First-principles data

At the PBEsol level, BeCd2Te3 (P3m1) shows a conventional cell volume of 179.9 Å³ and a number of atoms in the cell of 6.
According to PBE+U, PdV2O6 (R3) has a cell volume (hexagonal axes, 81 atoms) of 1035 Å³.
At the PBEsol level, Ba3MgAg2 (P4/mmm) shows a volume of the unit cell of 205.6 Å³ and a number of atoms in the cell of 6.
At the PET-MAD-S 1.6 (machine-learned potential) level, Ti2TaNbMo12 (I4/mmm) shows a unit cell volume (32 atoms) of 509.9 Å³ and a volume per atom of 15.93 Å³.